At the r2SCAN meta-GGA level, the CaCoSi2(100) surface [P21/m] (treated as non-magnetic) shows an E_vac − EF of 2.55 eV.
At the r2SCAN+rVV10 level, Ba5RhP [P21/m] shows a minimum barium–rhodium bond distance d_min of 2.94 Å and a minimum barium–phosphorus bond distance d_min of 3.12 Å.
At the r2SCAN+rVV10 level, HgGa2Se2 [R-3m] shows an elastic shear modulus of 14.3 GPa, a Young's modulus E of 36.3 GPa, a negative ratio of transverse to axial strain of 0.27, a ρ of 6.28 g cm⁻³, a modulus of hydrostatic compression of 23.3 GPa and an elastic anisotropy (universal index) of 4.0.
According to DFT (PBEsol), Nb5Ni2 [I4/mmm] has an electronic density of states near the Fermi level (within about 0.2 eV) of 1.019 states/eV per atom, an elastic constant C11 of 248.3 GPa, an elastic constant C12 of 187.2 GPa, an elastic constant C13 of 145.8 GPa, an elastic constant C33 of 294.4 GPa and an elastic constant C44 of 40.15 GPa.
According to r2SCAN meta-GGA, Fe3Sb [Fm-3m] has a color coordinate L* of 78, a CIELAB a* (+ red, − green) of 10, a b* value of 3 and a chroma (C*ab) of 10.
According to r2SCAN+U+rVV10, potassium nonachloroditungstate(III) [P63/m] has a minimum tungsten–chlorine bond distance d_min of 2.40 Å and a minimum potassium–chlorine bond distance d_min of 3.14 Å.
At the r2SCAN meta-GGA level, a dilute Mn solute in TaW7 [Im-3m] (remark: it replaces Ta) shows a solution enthalpy at the solid solubility limit of 0.90 eV, a ΔV on adding the solute of -4.2 Å³ per solute atom and a solute magnetic moment of 2.9 μ_B.
At the HSE06 hybrid DFT level, MnTi2S4 [C2/m] (remark: doubtful) shows a largest on-site spin moment of 4.382 μ_B.